First-principles data

* ordered SnTe$_{0.25}$S$_{0.75}$ (#6), T/K = 300: r2SCAN+rVV10 cubic forces at classical thermal displacements percent of harmonic 22, four phonon percent of heat carrying phonons scattering 14, tunnelling percent of conductivity 9
* FeMnSi$_2$O$_6$ (#15), T/K = 600: r2SCAN+U cubic forces at classical thermal displacements percent of harmonic 20, four phonon percent of heat carrying phonons scattering 17, tunnelling percent of conductivity 30
* La$_4$O$_4$SeS$_2$ (#38), T/K = 300: r²SCAN cubic forces at classical thermal displacements percent of harmonic 16, four phonon percent of heat carrying phonons scattering 5, tunnelling percent of conductivity 3
* Al$_2$CaSe$_4$ (#66), T/K = 300: r2SCAN+rVV10 cubic forces at classical thermal displacements percent of harmonic 16, four phonon percent of heat carrying phonons scattering 10, tunnelling percent of conductivity 7